DFT results

formula & symmetry & theory & Fermi-level density of states [per eV per atom] \\
\hline
Pa2S3 & Pnma & r²SCAN & 0.52 \\